Calculations on CuMnLaP2 (No. 119) with DFT (r2SCAN) yield a max. atomic-sphere spin moment ms of 3.45 μ_B.
With DFT (r2SCAN), we obtain for Sc2CoRh (P4/mmm) a max. atomic-sphere spin moment ms of 1.29 μ_B.
With DFT (r2SCAN), we obtain for AmNa6O6 (No. 148) a max. atomic-sphere spin moment ms of 3.31 μ_B.
Calculations on AuPd2AgF8 (No. 2) with r2SCAN+rVV10 yield a max. atomic-sphere spin moment ms of 0.51 μ_B.